DFT results

ScRhAu₂ (I-4m2), (100) facet, film 6.1 angstroms in thickness
functional: PBEsol+DMFT
Sommerfeld coefficient γ: 5.656 mJ/(mol K²)

CuSiS₂Se (C2/m), +3.6% isotropic strain within the (001) plane
functional: PBEsol+DMFT
Sommerfeld coefficient γ: 8.635 mJ/(mol K²)

FeTi₂Si₂ (P4/mbm), (100) facet, film 12.0 angstroms in thickness
functional: PBEsol+DMFT
Sommerfeld coefficient γ: 30.895 mJ/(mol K²)

BaLa2Co (P-3m1)
functional: PBEsol+DMFT
Sommerfeld coefficient γ: 8.664 mJ/(mol K²)

Cr2N (I41/amd)
functional: PBEsol+DMFT
Sommerfeld coefficient γ: 13.875 mJ/(mol K²)

IrRhZnAl (F-43m), (110) facet, film 8.4 angstroms in thickness
functional: PBEsol+DMFT
Sommerfeld coefficient γ: 5.148 mJ/(mol K²)

CoAg₆Al (P4/mmm), +0.75% isotropic strain within the (001) plane
functional: PBEsol+DMFT
Sommerfeld coefficient γ: 44.184 mJ/(mol K²)

V₄SiS₈ (F-43m), keeping the V₄SiSe₈ lattice
functional: PBEsol+DMFT
Sommerfeld coefficient γ: 98.07 mJ/(mol K²)

MgNb2Ru3 (P4/mmm)
functional: PBEsol+DMFT
Sommerfeld coefficient γ: 5.526 mJ/(mol K²)

MoPtGe (P2₁/m)
functional: PBEsol+DMFT
Sommerfeld coefficient γ: 4.635 mJ/(mol K²)

V₅Ni (Cmmm)
functional: PBEsol+DMFT
Sommerfeld coefficient γ: 22.764 mJ/(mol K²)

Ti₄O (Pm-3m), keeping the Zr₄O lattice
functional: PBEsol+DMFT
Sommerfeld coefficient γ: 16.970 mJ/(mol K²)

LuRh₂Ni (P4/mmm), keeping the LuPt₂Ni lattice
functional: PBEsol+DMFT
Sommerfeld coefficient γ: 16.500 mJ/(mol K²)

HfWTiN₃ (P-3m1)
functional: PBEsol+DMFT
Sommerfeld coefficient γ: 6.822 mJ/(mol K²)

MgNbCo2 (Fm-3m)
functional: PBEsol+DMFT
Sommerfeld coefficient γ: 20.408 mJ/(mol K²)

LiIr₂CuO₆ (R3)
functional: PBEsol+DMFT
Sommerfeld coefficient γ: 19.99 mJ/(mol K²)